DFT results

r²SCAN gives Ti2CoNi in Pm-3m a theoretical density of 6.62 g cm⁻³, an energy relative to competing phases of 45 meV/atom, a crystal binding energy relative to isolated atoms of 5.05 eV/atom and a DOS at EF of 1.00 per eV per atom.